{"formula": "CdZn3Te4", "sg": "P-43m", "xc": "r²SCAN", "average static dielectric constant": 10.4, "average polar optical phonon (POP) energy [meV]": 24, "mean phonon frequency [meV]": 15}
{"formula": "Ba3Pb(BO3)3", "sg": "R-3", "xc": "r²SCAN", "B–O nearest-neighbor distance [Å]": 1.37, "Pb–O nearest-neighbor distance [Å]": 2.19, "Ba–O nearest-neighbor distance [Å]": 2.66}
{"formula": "CaPdScO4", "sg": "C2/c", "xc": "r²SCAN", "C46 [GPa]": -8.4}
{"formula": "CaTl2I4", "sg": "C2/m", "xc": "PET-MAD-S 1.6 (machine-learned potential)", "Hill shear modulus [GPa]": 7.12, "modulus of elasticity (Hill average) [GPa]": 17.44, "Poisson's ratio from the Hill-averaged bulk and shear moduli": 0.225, "polycrystalline longitudinal sound velocity [km/s]": 1.931, "polycrystalline transverse sound velocity [km/s]": 1.151, "θD from elastic constants [K]": 109.0}
{"formula": "ZrS3(001) (P21/m)/Al2O3(01-12) (R-3c) stack", "xc": "r²SCAN+rVV10", "work of separation (WoS) [J/m2]": 0.398, "minimum atom–atom distance between film and substrate [Å]": 2.90, "interface dipole potential [eV]": -0.471}
{"formula": "NaInSe2", "sg": "R-3m", "xc": "r²SCAN", "VB1–VB2 splitting [eV]": 0.00}
{"formula": "BaAgBiSe3", "sg": "P21/m", "xc": "HSE06", "ΔHf [eV per atom]": -0.99}
{"formula": "AuGeAs", "sg": "C2", "case": "Au vacancy defect (VAu)", "xc": "HSE06", "E(0/−) - E_VBM [eV]": 0.00, "E_CBM - E(0/−) [eV]": 0.45}
{"formula": "Sc5P4Se", "sg": "I4/m", "xc": "PBEsol", "electron-phonon resistivity at 300 K [uOhm cm]": 14.2}
{"formula": "Ti3ZnO", "sg": "Cmcm", "case": "neutral O vacancy defect (VO), 30-atom supercell, referenced to the pure elements", "xc": "PBEsol", "defect formation energy [eV]": 6.30}
{"formula": "La8As3NTe4", "sg": "R-3m", "xc": "r²SCAN+rVV10", "maximum ρλ over the transport axes [×10⁻¹⁶ Ω m²]": 52.9}
{"formula": "CaLa2InS", "sg": "P4/mmm", "xc": "MACE-MPA-0 (machine-learned potential)", "V/N [Å³ per atom]": 32.5}
{"formula": "Co3Ni", "sg": "Pm-3n", "xc": "r²SCAN", "largest atom-resolved magnetic moment [Bohr magnetons]": 1.98, "saturation magnetic polarisation Js [T]": 1.65, "Fermi-level spin polarization magnitude [%]": 74, "energy gain of the FM state over the most stable alternative spin configuration [meV per magnetic atom]": 161}
{"formula": "LaNi2GaGe", "sg": "P4/nmm", "xc": "r²SCAN", "imaginary part of the interband dielectric function at 3 eV": 9.9, "imaginary part of the interband dielectric function at 5 eV": 8.3}
{"formula": "BaBON", "sg": "P21/c", "xc": "r²SCAN", "energy above the convex hull [meV atom⁻¹]": 0.0, "cohesive energy [eV per atom]": 6.09, "density [g cm⁻³]": 4.96}
{"formula": "Rb2Cd2PdBr8", "sg": "C2/m", "xc": "HSE06", "computed energy gap [eV]": 2.86}
{"formula": "CaMg2As2(0001) (P-3m1)/YOF(0001) (R-3m) junction", "xc": "r²SCAN+rVV10 with HSE06 band edges", "band offset VBM(CaMg2As2) − VBM(YOF) [eV]": 4.63, "band offset CBM(CaMg2As2) − CBM(YOF) [eV]": -0.18}
{"formula": "glassy Si0.341C0.659:H (9 at.% H, mass density 2.423 g cm⁻³)", "xc": "r²SCAN+rVV10", "remark": "a learned potential made the glass", "constant-volume specific heat (harmonic approximation, 100 K) [J/g·K]": 0.179, "constant-volume specific heat (harmonic approximation, 150 K) [J/g·K]": 0.346, "constant-volume specific heat (harmonic approximation, 200 K) [J/g·K]": 0.509, "constant-volume specific heat (harmonic approximation, 250 K) [J/g·K]": 0.655, "constant-volume specific heat (harmonic approximation, 300 K) [J/g·K]": 0.780, "constant-volume specific heat (harmonic approximation, 400 K) [J/g·K]": 0.976}
{"formula": "Mn2AlSi", "sg": "I4/mmm", "xc": "r²SCAN", "ΔHf [eV per atom]": -0.31}
{"formula": "LuAG garnet", "xc": "r²SCAN", "mean linear expansion coefficient α at 1000 K [ppm/K]": 8.8, "mean linear expansion coefficient α at 1300 K [ppm/K]": 8.9}
{"formula": "PrAsTe", "sg": "Pnma", "xc": "r²SCAN+rVV10", "C11 [GPa]": 113, "C12 [GPa]": 50.3, "C13 [GPa]": 40.6, "C22 [GPa]": 122, "C23 [GPa]": 35.7, "C33 [GPa]": 116}
{"formula": "glassy IGZO (In:Ga:Zn = 38:33:29)", "xc": "r²SCAN+rVV10", "remark": "a learned potential made the glass; this method failed its lab check; its conductivities tend to be low", "Allen-Feldman thermal conductivity at 300 K [W m-1 K-1]": 0.801, "thermal diffusivity D at T = 300 K [mm²/s]": 0.309}
{"formula": "K(110) on Ti5Si3(10−10) (Mn5Si3 structure)", "xc": "r²SCAN+rVV10", "interfacial cleavage energy [J/m2]": 1.09, "W_adh (upper limit 2 × metal surface energy) [J/m2]": 0.26, "contact angle θ [deg]": 0, "interfacial distance [Å]": 2.52}
{"formula": "monoclinic zinc diarsenide", "case": "electron transport", "xc": "r²SCAN with spin–orbit coupling", "remark": "The undoped crystal's own electrons and holes change the coefficient by 10 μV/K or more up to 10¹⁸ per cm³ at 600 K and up to 10¹⁹ at 900 K, and the second set's often at heavier doping and lower temperature too. Those values hang on the gap, and on giving electrons and holes the same relaxation time. r2SCAN usually makes a gap too narrow. HSE06 gives these bands a gap of 0.91 eV", "(S²σ/τ)_max at T = 300 K [×10¹⁰ W/(m K² s)]": 9.0, "(S²σ/τ)_max at T = 600 K [×10¹⁰ W/(m K² s)]": 24, "(S²σ/τ)_max at T = 900 K [×10¹⁰ W/(m K² s)]": 40}